DFT results

When tetragonal Ru2Si3 (space group I4/mmm, No. 139) is calculated with HSE06 hybrid DFT, the volume of the conventional unit cell (10 atoms) is 128.4 Å³ and the volume per atom is 12.84 Å³. We ran r2SCAN meta-GGA on Nb4SiC3 MAX phase and found that its volume of the conventional unit cell (Z = 2) is 201.4 Å³. When rhombohedral Al5As2Sb3 (space group R3m, No. 160) is calculated with r2SCAN meta-GGA, the volume of the conventional unit cell (hexagonal axes) is 802.8 Å³ and the number of atoms in the cell is 30. We ran HSE12s on tetragonal InCoCu2Sn8 (space group I4/mmm, No. 139) and found that its volume of the conventional unit cell (Z = 2) is 564.6 Å³.